Simulation summary

Bi$_{2}$Cu [C2/m] by r2SCAN+rVV10 => CIE L* 86, a* -1, b* value 0.00, chroma (C*$_{ab}$) 1
Ag$_{3}$Mg$_{5}$ [I4/mcm] by r2SCAN => CIE L* 94, a* -1, b* value 0.00, chroma (C*$_{ab}$) 1
AlPt$_{9}$Zr$_{2}$ [P4/mmm] by r2SCAN => CIE L* 81, a* 0.00, b* value -2, chroma (C*$_{ab}$) 2
La2Ag3 [Fdd2] by r2SCAN => CIE L* 83, a* 0.00, b* value 7, chroma (C*$_{ab}$) 7
ZnPt$_{6}$Pd [P4/mmm] by r2SCAN => CIE L* 88, a* 1, b* value 6, chroma (C*$_{ab}$) 6
SrMnN3 [Cmcm] by r2SCAN => CIE L* 74, a* -2, b* value 11, chroma (C*$_{ab}$) 11
AlGa$_{2}$AuLa [Imm2] by r2SCAN => CIE L* 81, a* 1, b* value 3, chroma (C*$_{ab}$) 3
Mg2ZrRh [P4mm] by r2SCAN => CIE L* 73, a* 9, b* value -6, chroma (C*$_{ab}$) 11
Si$_{3}$C [P$\bar{4}$m2] by r2SCAN => CIE L* 62, a* 1, b* value -5, chroma (C*$_{ab}$) 5
Zn$_{2}$Cu$_{6}$Si [C2/m] by r2SCAN => CIE L* 84, a* 5, b* value 10, chroma (C*$_{ab}$) 11
Bi$_{2}$SbTe [R$\bar{3}$m] by r2SCAN+rVV10 => CIE L* 96, a* 0.00, b* value 0.00, chroma (C*$_{ab}$) 1
BaAu2Ga [Pnma] by r2SCAN => CIE L* 78, a* -1, b* value 6, chroma (C*$_{ab}$) 6
W2RuB2 [P4/mnc] by r2SCAN => CIE L* 83, a* 1, b* value 6, chroma (C*$_{ab}$) 6
PtIrLa$_{2}$ [Amm2] by r2SCAN => CIE L* 79, a* 0.00, b* value 0.00, chroma (C*$_{ab}$) 0.00
La2Ni7Al12 [P-6] by r2SCAN => CIE L* 77, a* 1, b* value -3, chroma (C*$_{ab}$) 3
GaZnAg$_{2}$ [P4/mmm] by r2SCAN => CIE L* 89, a* 2, b* value -1, chroma (C*$_{ab}$) 2
Sn$_{5}$Nb [Pmma] by r2SCAN => CIE L* 85, a* -1, b* value 0.00, chroma (C*$_{ab}$) 1
SrMg3Ag [P21/m] by r2SCAN => CIE L* 88, a* 1, b* value 1, chroma (C*$_{ab}$) 1
Sr2Au3 [R-3m] by r2SCAN => CIE L* 77, a* 11, b* value 19, chroma (C*$_{ab}$) 22
Ni$_{3}$Er$_{2}$Si$_{5}$ [Ibam] by r2SCAN => CIE L* 75, a* 1, b* value 0.00, chroma (C*$_{ab}$) 1
RhNb$_{8}$Ta$_{2}$ [C2/m] by r2SCAN => CIE L* 83, a* 2, b* value 5, chroma (C*$_{ab}$) 5
Ba2Pd4InGe [P-3m1] by r2SCAN => CIE L* 73, a* 1, b* value 1, chroma (C*$_{ab}$) 1
PtYGeSi [Cmcm] by r2SCAN => CIE L* 75, a* 0.00, b* value 2, chroma (C*$_{ab}$) 2
RuY$_{2}$ [P$\bar{6}$2m] by r2SCAN => CIE L* 79, a* -1, b* value -2, chroma (C*$_{ab}$) 2